Computed values

Ba₃Pd₈Pt (space group R-3m, rhombohedral)
functional: r²SCAN
modulus of elasticity in shear: 30.5 GPa
Young's modulus: 82.9 GPa
transverse contraction ratio: 0.36
mass per unit volume: 9.92 g/cc
bulk modulus: 98.5 GPa
universal elastic anisotropy (A_U): 0.41

SmCuPb (space group P6₃mc, hexagonal), hole-type charge carriers
functional: r2SCAN+SOC
remark: The undoped crystal's own electrons and holes change the coefficient by 10 μV/K or more up to 10²⁰ per cm³ at 300 K, up to 10²⁰ at 600 K and up to 10²¹ at 900 K, and the second set's often at heavier doping and lower temperature too. Those values, of which some even have their sign reversed, hang on the overlap, and on giving electrons and holes the same relaxation time. r2SCAN can close a real gap. In the DFT code and without spin-orbit coupling, HSE06 gives these bands no gap
Seebeck coefficient at 600 K and a carrier concentration of 1e+18 cm⁻³: -31 μV K⁻¹
Seebeck coefficient at 600 K and a carrier concentration of 1e+19 cm⁻³: -31 μV K⁻¹
Seebeck coefficient at 600 K and a carrier concentration of 1e+20 cm⁻³: -28 μV K⁻¹
Seebeck coefficient at 600 K and a carrier concentration of 1e+21 cm⁻³: 16 μV K⁻¹